{"formula": "D03 Ta3W", "sg": "Fm-3m", "case": "dilute P solute", "xc": "r2SCAN", "remark": "it replaces Ta", "enthalpy of solution at saturation [eV]": 2.05, "volume change of the host lattice [Å³ per solute atom]": -5.2}
{"formula": "Ho2SiO4Se", "sg": "Pbcm", "case": "at a temperature of 300 K", "xc": "r2SCAN", "frequency ω at which the normalized cumulative κL of 100 nm grains reaches 50% [1/cm]": 72, "frequency ω at which the normalized cumulative κL of 100 nm grains reaches 90% [1/cm]": 318}
{"formula": "Sr2MnSnSe5", "sg": "Cmc21", "xc": "r2SCAN", "average spin moment per Mn atom including induced moments [Bohr magnetons]": 4.92}
{"formula": "Sr3Bi2O", "sg": "Cmcm", "xc": "r2SCAN+rVV10", "Sr 4d contribution to N(EF) in states per eV per Sr atom": 0.052, "Bi 6s contribution to N(EF) in states per eV per Bi atom": 0.014, "Bi 6p contribution to N(EF) in states per eV per Bi atom": 0.32, "O 2p contribution to N(EF) in states per eV per O atom": 0.005}
{"formula": "TiS3 (titanium trisulphide)", "sg": "Cmcm", "xc": "r2SCAN+SOC", "remark": "The undoped crystal's own electrons and holes change the coefficient by 10 μV/K or more up to 10¹⁹ per cm³ at 600 K and up to 10¹⁹ at 900 K, and the second set's often at heavier doping and lower temperature too. Those values hang on the gap, and on giving electrons and holes the same relaxation time. r2SCAN usually makes a gap too narrow. HSE06 gives these bands a gap of 1.00 eV", "Seebeck coefficient at zero doping and T = 300 K [μV/K]": 72, "Seebeck coefficient at zero doping and T = 600 K [μV/K]": 32, "Seebeck coefficient at zero doping and T = 900 K [μV/K]": 22}
{"formula": "Ti2NbMo", "sg": "Cmcm", "xc": "r2SCAN", "mean Ti Bader volume [Å³]": 12.4, "mean Nb Bader volume [Å³]": 21.0, "mean Mo Bader volume [Å³]": 21.1}
{"formula": "BiSnSbO6", "sg": "P312", "case": "antisite Sb on the Sn sublattice, defect formation energy minimized over growth conditions", "xc": "r2SCAN with HSE06 band edges", "defect formation energy E^f for a mid-gap Fermi level [eV]": -0.51}
{"formula": "Na2CdPtO4", "sg": "P2/m", "xc": "r2SCAN", "conduction-band effective mass along b [mₑ]": 0.82, "electron effective mass me* at 2° from the (001) normal [mₑ]": 0.83, "effective electron mass at 2° to the a direction [mₑ]": 1.0}
{"formula": "TbHo3S6", "sg": "P21/m", "case": "Zr on Ho's site, site 2e at 0.16 0.25 0.58, in the growth that favours it most", "xc": "r2SCAN with HSE06 band edges", "formation energy E_f of the defect with charge +1 for a Fermi level at the top of the valence band [eV]": -1.52, "formation energy E_f of the defect with charge 0 for a Fermi level at the top of the valence band [eV]": 0.34}
{"formula": "Hf2Ni3PdAl2", "sg": "P-4m2", "xc": "r2SCAN", "ωp [eV]": 4.48, "RMS Fermi velocity [×10⁵ m/s]": 4.09, "product of electrical resistivity ρ and carrier mean free path λ [×10⁻¹⁶ Ω m²]": 10.6, "minimum plasma energy ħω_p [eV]": 4.47, "maximum plasma energy ħω_p [eV]": 4.49, "ρ0λ along the best axis [×10⁻¹⁶ Ω m²]": 10.5}
{"formula": "NaAlHfO4", "sg": "I-4", "xc": "r2SCAN", "remark": "without LO-TO splitting", "highest Γ-point phonon frequency [1/cm]": 853}
{"formula": "Li3LaPu2S6", "sg": "C2/m", "xc": "r2SCAN", "conduction-band effective mass along b [mₑ]": 12}
{"formula": "MnFe2PdCo2", "sg": "P4mm", "xc": "PBEsol+DMFT", "maximum long-time d-shell magnetic moment in the paramagnetic phase [Bohr magnetons]": 3.616, "instantaneous d-shell moment (maximum over sites) [Bohr magnetons]": 3.760}
{"formula": "half-Heusler TiPtGe", "sg": "F-43m", "case": "uniaxial strain ∥ [001]: +1%", "xc": "r2SCAN", "lowest q = 0 optical phonon frequency ν_opt (minus sign if imaginary) [1/cm]": 194.6}
{"formula": "TaCo2Al5", "sg": "I4/mmm", "xc": "r2SCAN", "bulk modulus B [GPa]": 162}
{"formula": "CaCdHgF6", "sg": "Imm2", "xc": "r2SCAN+D4", "remark": "doubtful", "hole effective mass mh* harmonically averaged over directions [mₑ]": 3.297}